| compound | space group | functional | remark | result |
|---|---|---|---|---|
| mercury zinc selenide (HgZnSe2) | #160 | DFT-PBEsol | - | unit cell volume (hexagonal axes) 611.6 Å³; number of formula units Z 6 |
| Cd2GeSiBi4 | #82 | WC | - | unit cell volume 538.7 Å³; number of formula units Z 2 |
| tantalum niobium carbide (TaNbC) | #69 | optB88-vdW | - | unit cell volume (Z = 8) 313.4 Å³ |
| intermetallic BaSrPt | #160 | r²SCAN+rVV10 | - | unit cell volume (hexagonal axes) 369.9 Å³; number of formula units Z 3; volume per atom 41.10 Å³ |
| osmium silicide (Os2Si3) | #60 | DFT (r2SCAN) | - | unit cell volume 560.8 Å³; number of atoms in the cell 40; volume per atom 14.02 Å³ |
| TaNb3Co2Si4 | Cm | DFT-PBEsol | - | unit cell volume 276.6 Å³; number of formula units Z 2; volume per atom 13.83 Å³ |
| intermetallic Ti3NbAl2 | #164 | r²SCAN+SOC | - | unit cell volume 99.34 Å³; number of atoms in the cell 6; volume per atom 16.56 Å³ |
| C7H3F2N | #11 | r²SCAN+D4 | - | unit cell volume (Z = 2) 295.7 Å³ |
| NpSn3 | P4/mmm | PET-OMat-S (machine-learned potential) | - | unit cell volume (4 atoms) 101.3 Å³ |
| Fe2PtPdGaSi | P4mm | DFT-PBEsol | - | unit cell volume (6 atoms) 79.24 Å³ |
| hafnium tungsten oxide (HfW2O6) | #14 | DFT (r2SCAN) | - | unit cell volume 208.8 Å³; number of atoms in the cell 18; volume per atom 11.60 Å³ |
| ordered Mo0.375W0.625N | #12 | DFT (r2SCAN) | - | unit cell volume 321.8 Å³; number of atoms in the cell 32 |
| niobium tungsten carbide (NbW3C4) | #42 | PET-OMat-S (machine-learned potential) | - | unit cell volume 346.7 Å³; number of formula units Z 4 |
| In3Na2TiO6 | C2/m | hybrid DFT (HSE06) | - | unit cell volume 723.8 Å³; number of atoms in the cell 48 |
| palladium ruthenium molybdenum oxide (PdRuMoO6) | #15 | DFT (r2SCAN) | - | unit cell volume (72 atoms) 935.3 Å³ |
| intermetallic CrCoNiPt | #47 | DFT-PBEsol | doubtful | unit cell volume (4 atoms) 47.69 Å³ |